Computed values

compound  space group  system  functional  remark  result
(041) TiNb2 surface  Cmcm, no. 63  -  PBEsol  -  surface energy σ 2.24 J/m^2
BaO2(001)/KH(100) heterointerface  -  -  r2SCAN+rVV10 with HSE06 band edges  -  valence-band edge of BaO2 above that of KH -0.17 eV; conduction-band edge of BaO2 above that of KH -0.82 eV
hafnium(IV) oxide  Pbcn, no. 60  -  r²SCAN  -  electric field gradient V_zz at Hf 11.6 ×10²¹ V/m²; Hf quadrupolar asymmetry parameter η_Q 0.90; magnitude of the Hf quadrupole coupling constant 947 MHz; position of the highest-frequency peak in the hafnium NQR spectrum 185 MHz; electric field gradient V_zz at O -1.83 ×10²¹ V/m²; O quadrupolar asymmetry parameter η_Q 0.26
Ga2GeSe  I-42d  -  HSE06  -  computed minimum direct energy gap 1.28 eV; computed band gap including spin-orbit coupling 1.18 eV
PbO2  Pnma  at 300 K  r²SCAN  -  a-axis κ_ph within one 100 nm crystallite 2.8 W/m·K; κ_L along b in a single 100 nm grain 4.9 W/m·K; κ_L along c in a single 100 nm grain 4.0 W/m·K
Sr2GaSi2  C2/m, no. 12  -  r²SCAN  -  average Bader volume of Sr 20.6 Å^3; average Bader volume of Ga 25.9 Å^3; average Bader volume of Si 30.5 Å^3
CoPdPt2O6  Cmmm  -  HSE06  -  computed minimum direct energy gap 2.12 eV; computed band gap including spin-orbit coupling 2.13 eV
Si9Ge3N16  P1  -  PBEsol  -  static relative permittivity 8.6
Li2VWO6  P1, no. 1  -  r2SCAN+U  -  V-site μ_spin magnitude (incl. SOC) 0.71 μB
ScInW2O8  P-3m1  at 4 GPa  PBEsol  without LO-TO splitting  highest Γ-point phonon frequency 1023 cm⁻¹
Ti2VNi9  P4/mmm  -  r²SCAN  -  imaginary dielectric function ε_2 (interband only) at 3 eV 22; imaginary dielectric function ε_2 (interband only) at 5 eV 7.6
Ti6NiIn2  P-62m, no. 189  -  r²SCAN  -  elastic modulus c11 179 GPa; elastic modulus c12 90.5 GPa; elastic modulus c13 71.1 GPa; elastic modulus c33 175 GPa; elastic modulus c44 62.3 GPa
Eu2VO4(SO4)  I-4m2, no. 119  -  r²SCAN  -  logarithmic volume derivative of the magnetic moment 0.02; incompressibility K 94.4 GPa
ordered Pd3In0.75Al0.25  P4/mmm, no. 123  -  r²SCAN  -  volume-normalized absorption cross section of a small nanosphere in water (400–700 nm) 16 μm²/μm³; volume-normalized absorption cross section of a small nanosphere in water (700–1350 nm) 4.7 μm²/μm³
CaZrNbIr2  I-4m2, no. 119  -  r²SCAN  -  volume-normalized absorption cross section of a small nanosphere in water (400–700 nm) 14 μm²/μm³; volume-normalized absorption cross section of a small nanosphere in water (700–1350 nm) 7.2 μm²/μm³
Ba6IrF  R-3, no. 148  -  r²SCAN  -  site-projected magnetic moment of Ir 0.12 μB